Simulation summary

Within HISS, Zn2CdAl2 [I4/mmm] is found to have a cell volume V (10 atoms) of 183.1 Å³.
GaAlAs₂ [P-4m2, tetragonal] was studied in r²SCAN+D3(BJ), where its cell volume equals 180.9 Å³ and its number of atoms in the cell equals 8.
ScNi₂Sb₂ [P4/nmm, tetragonal] was studied in r2SCAN meta-GGA, where its unit cell volume equals 187.1 Å³ and its number of atoms in the cell equals 10.
Ti3TaTl2C2 [P3m1] was studied in HSE06 hybrid DFT, where its unit cell volume equals 121.2 Å³ and its number of formula units Z equals 1.
V₂TaNbSe₈ [C2/m, monoclinic] was studied in DFT (PBEsol), where its cell volume V equals 489.5 Å³ and its number of atoms in the cell equals 24.
Within DFT (PBEsol), Sr₄AsSbBr₂ [P2/m, monoclinic] is found to have a cell volume of 269.5 Å³ and a number of formula units Z of 1.
PbSc2Te4 [P2/m] was studied in r2SCAN meta-GGA, where its cell volume V (Z = 1) equals 230.4 Å³.
Within r2SCAN meta-GGA, Ba₃SrMg₂As₄ [Cm, monoclinic] is found to have a unit cell volume of 635.0 Å³ and a number of formula units Z of 2.
Within DFT (PBEsol), RbLiZnSe2 [I-4m2] is found to have a cell volume V (Z = 2) of 236.4 Å³ and a volume per atom of 23.64 Å³.
Within DFT (PBE), VCo₂Ge [Fm-3m, cubic] is found to have a conventional cell volume (16 atoms) of 193.0 Å³.
Within HSE06+D3, Cu2Al2Te3Se [C2] is found to have a conventional cell volume of 397.8 Å³ and a number of atoms in the cell of 16.
Within HSE06 hybrid DFT, HfPtGa [P6₃/mmc, hexagonal] is found to have a conventional cell volume (Z = 2) of 101.6 Å³ and a volume per atom of 16.93 Å³.
ScRhH₃ [Pnma, orthorhombic] was studied in r2SCAN meta-GGA, where its conventional cell volume equals 172.2 Å³ and its number of atoms in the cell equals 20.
Hf₇ZrAl₄ [Cm, monoclinic] was studied in r²SCAN+D3(BJ), where its conventional cell volume (24 atoms) equals 481.1 Å³.
CGe₁₁Si₂ [R3m, rhombohedral] was studied in DFT (PBEsol), where its unit-cell volume (hexagonal axes) equals 874.4 Å³ and its number of atoms in the cell equals 42.
AlGa₃O₄F₄ [P-6m2, hexagonal] was studied in HISS+SOC, where its unit cell volume equals 134.0 Å³, its number of formula units Z equals 1 and its volume per atom equals 11.17 Å³.